With r²SCAN+rVV10, we obtain for monoclinic Cu₂RuTe₃ [Pm] a unit cell volume (72 atoms) of 1502 Å³.
With DFT (r2SCAN), we obtain for tetragonal MnFe₂Co₃ [P4/mmm] a unit cell volume (6 atoms) of 69.00 Å³.